First-principles data

[r2SCAN] RbLiBaF4 in Cmcm: volume of the unit cell (Z = 4) = 439.9 Å³, volume per atom = 15.71 Å³
[r2SCAN] KLiSe in P4/nmm: volume of the unit cell (Z = 2) = 146.2 Å³
[PBEsol] TaMoB in Cmcm: volume of the unit cell (12 atoms) = 150.8 Å³, volume per atom = 12.57 Å³
[r2SCAN+rVV10] Ti4S5 in P63/mmc: volume of the unit cell (Z = 2) = 291.8 Å³
[PET-OMat-S (machine-learned potential)] Zr2Ni2In in Cmmm: volume of the unit cell = 178.0 Å³, number of atoms in the cell = 10
[PBEsol] PZT 50/50 (Pb2ZrTiO6) in P4mm: volume of the unit cell = 135.4 Å³, number of atoms in the cell = 10, volume per atom = 13.54 Å³
[PBE] Hf2Pt2S7Se in Cm: volume of the unit cell = 527.0 Å³, number of formula units Z = 2, volume per atom = 21.96 Å³
[PET-OMat-S (machine-learned potential)] Hf3VC2Si2 in P3m1: volume of the unit cell = 116.3 Å³, number of atoms in the cell = 8
[MACE-MPA-0 (machine-learned potential)] CrVCN in Cm (remark: not the ground state): volume of the unit cell (Z = 2) = 68.73 Å³
[r2SCAN] NaCl-type ruthenium monohydride: volume of the unit cell (8 atoms) = 62.48 Å³
[MACE-MPA-0 (machine-learned potential)] Ru2GeSi in Fm-3m: volume of the unit cell = 212.1 Å³, number of formula units Z = 4
[r2SCAN+U] alpha-PbO2-type manganese(II) fluoride: volume of the unit cell (12 atoms) = 154.7 Å³